formula & theory & remark & gate dielectric density [g/cm^3] & electronic contribution to the insulator's dielectric constant \\
\hline
amorphous Hf0.9Mg0.1O1.63N0.18 on 4H-SiC & r²SCAN & a learned potential made the glass & 8.626 & 4.229 \\
a-Hf$_{2}$Tm$_{2}$O$_{7}$ on top of 4H-SiC & r²SCAN & a learned potential made the glass & 9.10 & 3.95 \\